First-principles data

- Nb4Pt (Fmmm, No. 69), (100) slab, 6.9 Å thick film: PBEsol WF 3.90 eV
- A15 V3Sb (Pm-3n, No. 223), (110) slab, terminated by V over V and V: r2SCAN WF 3.74 eV
- Sc3Ti5N8 (R-3m, No. 166), (0001) slab, terminated by Sc3Ti over 4 N: r2SCAN WF 4.46 eV
- TiTa2Ru4Al (P4/mmm, No. 123), (110) slab, 4.4 Å thick film: HSE06 WF 4.58 eV